When Cd3HgZn2Te6 (P3m1) is calculated with HISS+SOC, the cell volume V (Z = 1) is 390.8 Å³ and the volume per atom is 32.57 Å³.

We ran r2SCAN on In3Te (P4/mmm) and found that its volume of the conventional unit cell (4 atoms) is 115.1 Å³ and its volume per atom is 28.77 Å³.

We ran r2SCAN on Cu2In2SeS3 (C2) and found that its cell volume is 352.0 Å³ and its number of atoms in the cell is 16.

When Nb2H (C2/m) is calculated with rev-vdW-DF2, the unit cell volume (Z = 2) is 77.04 Å³.

When Hf2Ti2AsSb (I4mm) is calculated with PET-OMAD-S (machine-learned potential), the unit-cell volume (12 atoms) is 219.1 Å³.

We ran r²SCAN+rVV10 on livingstonite HgSb4S8 and found that its cell volume (104 atoms) is 2505 Å³.

When Ba3SbN (Cmcm) is calculated with r2SCAN, the conventional cell volume (Z = 4) is 719.0 Å³.

When TiMoNi2Al4 (Pmm2) is calculated with rev-vdW-DF2, the unit cell volume is 111.4 Å³ and the number of atoms in the cell is 8.

When Te (C2/m) is calculated with LDA, the volume of the unit cell is 188.3 Å³ and the number of atoms in the cell is 6.

When MgZnO2 (P3m1) is calculated with r2SCAN, the unit cell volume (4 atoms) is 47.29 Å³.

When Zr6CB5 (P4/mmm) is calculated with PBEsol, the cell volume (Z = 1) is 168.7 Å³ and the volume per atom is 14.06 Å³.

When Li3Cd2InS4 (P-3m1) is calculated with HSE06, the unit cell volume (10 atoms) is 210.8 Å³.

We ran PBEsol on BaClBr (P4/nmm) and found that its unit cell volume is 203.5 Å³ and its number of atoms in the cell is 6.

We ran r²SCAN+SOC on LaPdSiN (P4/nmm) and found that its cell volume is 133.9 Å³ and its number of formula units Z is 2.

We ran r²SCAN+U on V2O5 (Fdd2) and found that its unit cell volume (Z = 8) is 1016 Å³.

We ran r2SCAN on alpha-cristobalite GeO2 (P41212) and found that its volume of the unit cell is 176.3 Å³ and its number of formula units Z is 4.

When Rb2WO3(SeO3) (Pnma) is calculated with HSE06, the unit-cell volume (Z = 4) is 719.6 Å³.

When Y4GeSb2Se (P2/m) is calculated with r²SCAN+rVV10, the conventional cell volume (8 atoms) is 216.3 Å³.

We ran PET-OMat-S (machine-learned potential) on Ti3Ge (Cmcm) and found that its unit-cell volume is 257.4 Å³ and its number of atoms in the cell is 16.

We ran rVV10 on SnGe3S4 (Pm) and found that its conventional cell volume is 184.8 Å³ and its number of formula units Z is 1.

When H4FeO2Br2 (C2/m) is calculated with LDA+U, the conventional cell volume (Z = 2) is 230.6 Å³.

We ran r²SCAN+rVV10 on Bi3SbTe6 (R3m) and found that its unit cell volume (hexagonal axes, 30 atoms) is 1037 Å³ and its volume per atom is 34.57 Å³.

We ran PET-MAD-S 1.6 (machine-learned potential) on SrPtO3 (P6_3mc) and found that its volume of the unit cell is 144.1 Å³, its number of formula units Z is 2 and its volume per atom is 14.41 Å³.

We ran RPBE on SnPbSi6 (R3m) and found that its unit cell volume (hexagonal axes, Z = 3) is 596.9 Å³.